Computed values

crystal & method & remark & result & lab value \\
\hline
junction between InP and CdS₀.₈₇₅Te₀.₁₂₅, pseudomorphic on InP(110) & HSE06+SOC & - & valence band offset (InP relative to CdS₀.₈₇₅Te₀.₁₂₅) 0.432 eV; calculated bandgap of InP 1.38 eV; calculated bandgap of CdS₀.₈₇₅Te₀.₁₂₅ 1.64 eV & - \\
Ge/GaAs0.9375P0.0625 on Ge(110) & HSE06+SOC & - & valence band offset (Ge relative to GaAs₀.₉₃₇₅P₀.₀₆₂₅) 0.601 eV; calculated bandgap of Ge 0.716 eV; calculated bandgap of GaAs₀.₉₃₇₅P₀.₀₆₂₅ 1.350 eV & - \\
junction between β-Al₁.₅In₀.₂₅Ga₀.₂₅O₃ and β-Al₁.₅Ga₀.₅O₃, pseudomorphic on β-Al₁.₂₅Ga₀.₇₅O₃(010) & a dielectric-dependent hybrid+SOC & this method failed a lab check: barrier for holes & valence band offset (β-Al₁.₅In₀.₂₅Ga₀.₂₅O₃ relative to β-Al₁.₅Ga₀.₅O₃) -0.051 eV & - \\
GaAs/ZnSe on Ge(110) & HSE06+SOC & - & valence band offset (GaAs relative to ZnSe) 0.956 eV; calculated bandgap of GaAs 1.306 eV; calculated bandgap of ZnSe 2.319 eV & the interface of GaAs with ZnSe: valence band offset 1 eV (GaAs's edge is the higher, approximate value) \\